## Cr3Si-type AlMo3
rev-vdW-DF2 results
conventional cell volume (8 atoms): 121.1 Å³

## Al2BeSiN4 (I-42m)
r2SCAN+rVV10 results
unit cell volume: 149.9 Å³
number of formula units Z: 2

## ScCsF4 (P4/mmm)
DFT (r2SCAN) results
unit cell volume: 112.1 Å³
number of atoms in the cell: 6
volume per atom: 18.69 Å³

## Al3Ag (P4/mmm)
DFT-PBE results
volume of the unit cell (Z = 1): 67.01 Å³

## WTi (Cmmm)
EAM (force field) results
conventional cell volume: 67.16 Å³
number of formula units Z: 2

## NiCaPI (R3m)
DFT-PBE results
volume of the unit cell (hexagonal axes): 328.6 Å³
number of atoms in the cell: 12
volume per atom: 27.38 Å³

## Li3Cu2O4 (C2/m)
DFT (r2SCAN) results
volume of the conventional unit cell (Z = 2): 173.2 Å³

## PbMoTi2 (P4/mmm)
DFT (r2SCAN) results
unit-cell volume: 71.36 Å³
number of formula units Z: 1

## CoSi2 (I4/mmm)
DFT-PBE results
conventional cell volume (Z = 2): 72.61 Å³

## CsMnVCl6 (P312)
DFT (r2SCAN) results
unit cell volume (9 atoms): 278.8 Å³

## NiCo (Pmmn)
MACE-MPA-0 (machine-learned potential) results
unit-cell volume (Z = 2): 43.62 Å³

## LiNaS (F-43m)
PBE+D3 results
unit cell volume: 229.7 Å³
number of atoms in the cell: 12
volume per atom: 19.14 Å³